Simulation summary

* trigonal TiMoSeS (#156): DFT-PBEsol unit cell volume (Z = 1) 60.53 Å³
* cubic Ba₂RuTaO₆ (#225): DFT-PBEsol unit cell volume 521.3 Å³, number of formula units Z 4
* tetragonal LiGdSe₂ (#141): DFT-r2SCAN unit cell volume (Z = 4) 383.5 Å³
* tetragonal AgHg₂BSe₄ (#82): PET-MAD-S 1.6 (machine-learned potential) unit cell volume 386.3 Å³, number of formula units Z 2
* SnSiO4 (I41/a): PET-OMAD-S (machine-learned potential) unit cell volume 234.3 Å³, number of formula units Z 4
* orthorhombic PbBi₂Te₂Se₂ (#62): HSE06+D3 unit cell volume 808.4 Å³, number of formula units Z 4
* CMo2 (P-3m1): WC unit cell volume 37.10 Å³, number of formula units Z 1, volume per atom 12.37 Å³
* PbCuInCl6 (P-31c): r2SCAN+rVV10 unit cell volume 452.9 Å³, number of atoms in the cell 18, volume per atom 25.16 Å³